Computed values

CsCuF3(100) surface (space group I4/mcm, tetragonal), film 12.9 angstroms in thickness | r2SCAN+SOC (remark: doubtful: it includes the strain energy of another functional's geometry) | surface formation energy: 0.3 J m⁻²
CuIn4Ni(101) surface (space group P4/mmm, tetragonal), film 14.3 angstroms in thickness | DFT-PBEsol | surface formation energy: 0.9 J m⁻²
K2S4Te(110) surface (space group C2/m, monoclinic) | r2SCAN+rVV10 | surface formation energy: 0.3 J m⁻²
MnNbP(001) surface (space group Pnma, orthorhombic), Nb-terminated, with P beneath | DFT-r2SCAN | surface formation energy: 2.3 J m⁻²
Pd2Se(301) surface (space group Pnma, orthorhombic) | DFT-r2SCAN | surface formation energy: 0.6 J m⁻²
AsNiZr2(111) surface (space group P21/m, monoclinic), NM calculation | r2SCAN+rVV10 | surface formation energy: 1.8 J m⁻²
Ge2LaNi2(101) surface (space group I4/mmm, tetragonal), Ge-terminated, with Ni beneath | DFT-r2SCAN | surface formation energy: 1.3 J m⁻²
CaGa6Ni(001) surface (space group P4/mmm, tetragonal), terminated by half a layer of Ca, with Ga beneath | DFT-r2SCAN | surface formation energy: 1.0 J m⁻²
AgCu2Sb2Sr(10-10) surface (space group P-3m1, trigonal), film 15.2 angstroms in thickness | DFT-PBEsol | surface formation energy: 0.8 J m⁻²
Mg5MnO6(10-1) surface (space group C2/m, monoclinic) | r2SCAN+U | surface formation energy: 1.0 J m⁻²
V5Ir (space group Cmmm), (100) surface, 6.4 Å film | DFT-r2SCAN | surface formation energy: 3.0 J m⁻²
ordered Ba0.5Sr0.5Cu(001) surface (space group Pmmn, orthorhombic) | DFT-r2SCAN | surface formation energy: 0.2 J m⁻²
CoFe4V(10-11) surface (space group P3m1, trigonal) | DFT-r2SCAN | surface formation energy: 2.8 J m⁻²
AsCs2RbTe3(310) surface (space group C2/c, monoclinic) | r2SCAN+rVV10 | surface formation energy: 0.3 J m⁻²
RuSc6Zn5(010) surface (space group Cmmm, orthorhombic), Sc2Zn2-terminated, with Sc2RuZn beneath | DFT-r2SCAN | surface formation energy: 1.4 J m⁻²
La2AsSe (space group I41/amd), (001) surface, 6.1 Å film | DFT-HSE06 (remark: doubtful: it includes the strain energy of another functional's geometry) | surface formation energy: 0.6 J m⁻²
Ge2NiSr(100) surface (space group Cmmm, orthorhombic), film 10.3 angstroms in thickness | DFT-r2SCAN | surface formation energy: 0.9 J m⁻²
Hf3Ti3C2N3 (space group Cm), (10-1) surface | DFT-r2SCAN | surface formation energy: 1.8 J m⁻²
Ag2BeSiTe4(211) surface (space group I-4, tetragonal) | DFT-r2SCAN | surface formation energy: 0.4 J m⁻²
HgOTl2(11-20) surface (space group R3m, rhombohedral) | DFT-r2SCAN | surface formation energy: 0.2 J m⁻²
AsGeInSn(100) surface (space group Pmn21, orthorhombic) | r2SCAN+rVV10 | surface formation energy: 0.8 J m⁻²
C3SnZr4(0001) surface (space group P63/mmc, hexagonal) | DFT-r2SCAN | surface formation energy: 2.0 J m⁻²
delafossite YCuO2 (space group R-3m), (10-10) surface, 7.1 Å film | DFT-PBEsol | surface formation energy: 2.0 J m⁻²
Sc3Zn5(114) surface (space group I4/mmm, tetragonal), Sc2Zn3-terminated, with ScZn2 beneath | DFT-r2SCAN | surface formation energy: 1.4 J m⁻²